Computed values

HSE06+SOC gives holes in Sr2B2O5 (P21/c, monoclinic) a peak thermoelectric power factor per relaxation time at 300 K of 9.0 ×10¹⁰ W/(m K² s) and a peak thermoelectric power factor per relaxation time at 600 K of 9.1 ×10¹⁰ W/(m K² s).

HSE06+SOC gives holes in In3AsSe3 (Cm, monoclinic) a peak thermoelectric power factor per relaxation time at 300 K of 14 ×10¹⁰ W/(m K² s), a peak thermoelectric power factor per relaxation time at 600 K of 22 ×10¹⁰ W/(m K² s) and a peak thermoelectric power factor per relaxation time at 900 K of 26 ×10¹⁰ W/(m K² s).

HSE06+SOC gives holes in CaMgSi (Pnma) a peak thermoelectric power factor per relaxation time at 300 K of 5.7 ×10¹⁰ W/(m K² s) and a peak thermoelectric power factor per relaxation time at 900 K of 36 ×10¹⁰ W/(m K² s).

r2SCAN+SOC predicts that holes in Ag3SbS3 (P21/c) has a peak thermoelectric power factor per relaxation time at 300 K of 15 ×10¹⁰ W/(m K² s), a peak thermoelectric power factor per relaxation time at 600 K of 21 ×10¹⁰ W/(m K² s) and a peak thermoelectric power factor per relaxation time at 900 K of 24 ×10¹⁰ W/(m K² s).

r2SCAN+SOC gives holes in B2 TiRu (Pm-3m, cubic) (remark: The undoped crystal's own electrons and holes change the coefficient by 10 μV/K or more up to 10²¹ per cm³ at 300 K, up to 10²¹ at 600 K and up to 10²¹ at 900 K, and the second set's often at heavier doping and lower temperature too. Those values hang on the overlap, and on giving electrons and holes the same relaxation time. HSE06 gives these bands no gap) a peak thermoelectric power factor per relaxation time at 300 K of 0.55 ×10¹⁰ W/(m K² s), a peak thermoelectric power factor per relaxation time at 600 K of 2.3 ×10¹⁰ W/(m K² s) and a peak thermoelectric power factor per relaxation time at 900 K of 5.2 ×10¹⁰ W/(m K² s).

HSE06+SOC gives electron carriers in Cd2P3I (C2/c, monoclinic) a peak thermoelectric power factor per relaxation time at 300 K of 6.3 ×10¹⁰ W/(m K² s), a peak thermoelectric power factor per relaxation time at 600 K of 19 ×10¹⁰ W/(m K² s) and a peak thermoelectric power factor per relaxation time at 900 K of 37 ×10¹⁰ W/(m K² s).

r2SCAN+SOC gives holes in Ba(BF4)F (Pmn21, orthorhombic) (remark: The holes are so heavy that they may hop rather than move in bands, which the calculation assumes) a peak thermoelectric power factor per relaxation time at 300 K of 8.0 ×10¹⁰ W/(m K² s), a peak thermoelectric power factor per relaxation time at 600 K of 6.5 ×10¹⁰ W/(m K² s) and a peak thermoelectric power factor per relaxation time at 900 K of 5.7 ×10¹⁰ W/(m K² s).

r2SCAN+SOC predicts that electrons in YbZnPb (P63mc) (remark: The undoped crystal's own electrons and holes change the coefficient by 10 μV/K or more up to 10²¹ per cm³ at 300 K, up to 10²¹ at 600 K and up to 10²¹ at 900 K, and the second set's often at heavier doping and lower temperature too. Those values hang on the overlap, and on giving electrons and holes the same relaxation time. r2SCAN can close a real gap) has a peak thermoelectric power factor per relaxation time at 300 K of 25 ×10¹⁰ W/(m K² s), a peak thermoelectric power factor per relaxation time at 600 K of 58 ×10¹⁰ W/(m K² s) and a peak thermoelectric power factor per relaxation time at 900 K of 79 ×10¹⁰ W/(m K² s).

r2SCAN+SOC gives holes in Mg2CdZn2Se5 (Imm2, orthorhombic) a peak thermoelectric power factor per relaxation time at 300 K of 6.1 ×10¹⁰ W/(m K² s), a peak thermoelectric power factor per relaxation time at 600 K of 12 ×10¹⁰ W/(m K² s) and a peak thermoelectric power factor per relaxation time at 900 K of 24 ×10¹⁰ W/(m K² s).

r2SCAN+SOC gives electron carriers in Ba2MgSeO6 (Fm-3m, cubic) a peak thermoelectric power factor per relaxation time at 300 K of 2.4 ×10¹⁰ W/(m K² s), a peak thermoelectric power factor per relaxation time at 600 K of 6.5 ×10¹⁰ W/(m K² s) and a peak thermoelectric power factor per relaxation time at 900 K of 12 ×10¹⁰ W/(m K² s).

HSE06+SOC predicts that electron carriers in Cs3VO(CO3)(O2)2 (Cm, monoclinic) (remark: The electrons are so heavy that they may hop rather than move in bands, which the calculation assumes) has a peak thermoelectric power factor per relaxation time at 300 K of 4.1 ×10¹⁰ W/(m K² s), a peak thermoelectric power factor per relaxation time at 600 K of 3.7 ×10¹⁰ W/(m K² s) and a peak thermoelectric power factor per relaxation time at 900 K of 2.8 ×10¹⁰ W/(m K² s).

r2SCAN+SOC predicts that holes in Ta9VO25 (I-4, tetragonal) (remark: The holes are so heavy that they may hop rather than move in bands, which the calculation assumes) has a peak thermoelectric power factor per relaxation time at 300 K of 3.9 ×10¹⁰ W/(m K² s), a peak thermoelectric power factor per relaxation time at 600 K of 8.2 ×10¹⁰ W/(m K² s) and a peak thermoelectric power factor per relaxation time at 900 K of 11 ×10¹⁰ W/(m K² s).

r2SCAN+SOC predicts that electrons in Y3BiO6 (R-3) (remark: The electrons are so heavy that they may hop rather than move in bands, which the calculation assumes) has a peak thermoelectric power factor per relaxation time at 300 K of 5.9 ×10¹⁰ W/(m K² s), a peak thermoelectric power factor per relaxation time at 600 K of 4.1 ×10¹⁰ W/(m K² s) and a peak thermoelectric power factor per relaxation time at 900 K of 3.0 ×10¹⁰ W/(m K² s).

r2SCAN+SOC predicts that holes in HgCd3O4 (Pmn21, orthorhombic) (remark: The undoped crystal's own electrons and holes change the coefficient by 10 μV/K or more up to 10²⁰ per cm³ at 300 K, up to 10²⁰ at 600 K and up to 10²¹ at 900 K, and the second set's often at heavier doping and lower temperature too. Those values, of which some even have their sign reversed, hang on the gap, and on giving electrons and holes the same relaxation time. r2SCAN usually makes a gap too narrow. HSE06 gives these bands a gap of 0.56 eV) has a maximum PF/τ at 300 K with a Seebeck coefficient of at least 100 μV/K in magnitude of 9.2 ×10¹⁰ W/(m K² s).

HSE06+SOC gives holes in AuCdSb (F-43m, cubic) a peak thermoelectric power factor per relaxation time at 300 K of 0.51 ×10¹⁰ W/(m K² s), a peak thermoelectric power factor per relaxation time at 600 K of 1.9 ×10¹⁰ W/(m K² s) and a peak thermoelectric power factor per relaxation time at 900 K of 3.6 ×10¹⁰ W/(m K² s).

r2SCAN+SOC predicts that electron carriers in LaTa7O19 (P-6c2, hexagonal) has a peak thermoelectric power factor per relaxation time at 300 K of 6.9 ×10¹⁰ W/(m K² s), a peak thermoelectric power factor per relaxation time at 600 K of 11 ×10¹⁰ W/(m K² s) and a peak thermoelectric power factor per relaxation time at 900 K of 13 ×10¹⁰ W/(m K² s).

r2SCAN+SOC gives electrons in Li8PbO6 (R-3) a peak thermoelectric power factor per relaxation time at 300 K of 3.4 ×10¹⁰ W/(m K² s), a peak thermoelectric power factor per relaxation time at 600 K of 8.8 ×10¹⁰ W/(m K² s) and a peak thermoelectric power factor per relaxation time at 900 K of 15 ×10¹⁰ W/(m K² s).

HSE06+SOC predicts that electrons in PbAs2O6 (P-31m) has a peak thermoelectric power factor per relaxation time at 300 K of 2.5 ×10¹⁰ W/(m K² s), a peak thermoelectric power factor per relaxation time at 600 K of 6.6 ×10¹⁰ W/(m K² s) and a peak thermoelectric power factor per relaxation time at 900 K of 12 ×10¹⁰ W/(m K² s).

r2SCAN+SOC gives holes in half-Heusler DyAuPb (remark: The undoped crystal's own electrons and holes change the coefficient by 10 μV/K or more up to 10²⁰ per cm³ at 300 K, up to 10²⁰ at 600 K and up to 10²⁰ at 900 K, and the second set's often at heavier doping and lower temperature too. Those values, of which some even have their sign reversed, hang on the overlap, and on giving electrons and holes the same relaxation time. r2SCAN can close a real gap. In the DFT code and without spin-orbit coupling, HSE06 gives these bands no gap) a peak thermoelectric power factor per relaxation time at 300 K of 2.5 ×10¹⁰ W/(m K² s), a peak thermoelectric power factor per relaxation time at 600 K of 9.0 ×10¹⁰ W/(m K² s) and a peak thermoelectric power factor per relaxation time at 900 K of 18 ×10¹⁰ W/(m K² s).

r2SCAN+SOC predicts that holes in Re4Si7 (Cm) (remark: The undoped crystal's own electrons and holes change the coefficient by 10 μV/K or more up to 10¹⁹ per cm³ at 300 K, up to 10²⁰ at 600 K and up to 10²⁰ at 900 K, and the second set's often at heavier doping and lower temperature too. Those values, of which some even have their sign reversed, hang on the overlap, and on giving electrons and holes the same relaxation time. HSE06 gives these bands a gap of 0.25 eV) has a peak thermoelectric power factor per relaxation time at 300 K of 6.1 ×10¹⁰ W/(m K² s), a peak thermoelectric power factor per relaxation time at 600 K of 9.8 ×10¹⁰ W/(m K² s) and a peak thermoelectric power factor per relaxation time at 900 K of 11 ×10¹⁰ W/(m K² s).

HSE06+SOC predicts that holes in Cd2TeS (I-42d, tetragonal) has a peak thermoelectric power factor per relaxation time at 300 K of 6.1 ×10¹⁰ W/(m K² s), a peak thermoelectric power factor per relaxation time at 600 K of 19 ×10¹⁰ W/(m K² s) and a peak thermoelectric power factor per relaxation time at 900 K of 31 ×10¹⁰ W/(m K² s).

HSE06+SOC gives electron carriers in Mg2TeSe (Cm, monoclinic) a peak thermoelectric power factor per relaxation time at 300 K of 3.1 ×10¹⁰ W/(m K² s), a peak thermoelectric power factor per relaxation time at 600 K of 12 ×10¹⁰ W/(m K² s) and a peak thermoelectric power factor per relaxation time at 900 K of 23 ×10¹⁰ W/(m K² s).

HSE06+SOC gives holes in KTaB2O6 (Pmn21, orthorhombic) a peak thermoelectric power factor per relaxation time at 300 K of 19 ×10¹⁰ W/(m K² s), a peak thermoelectric power factor per relaxation time at 600 K of 30 ×10¹⁰ W/(m K² s) and a peak thermoelectric power factor per relaxation time at 900 K of 35 ×10¹⁰ W/(m K² s).

HSE06+SOC predicts that holes in Sr2Ti7O16 (R-3) has a peak thermoelectric power factor per relaxation time at 300 K of 16 ×10¹⁰ W/(m K² s), a peak thermoelectric power factor per relaxation time at 600 K of 29 ×10¹⁰ W/(m K² s) and a peak thermoelectric power factor per relaxation time at 900 K of 33 ×10¹⁰ W/(m K² s).